Calculated properties

r2SCAN+U predicts that CaVO2 (calcium vanadium oxide) in R-3m, no. 166 has a Δa/a (%) per 1% ΔV/V of 0.33 and a percent c-axis strain at 1% volumetric strain of 0.35.